First-principles data

- rhombohedral LaSc₂Zn₉ in R-3m: DFT-r2SCAN electric field gradient Vzz at Sc 0.16 ×10²¹ V/m², quadrupole asymmetry parameter for scandium 0.00, absolute value of the nuclear quadrupole coupling constant of scandium 0.876 MHz, highest Sc NQR frequency 0.188 MHz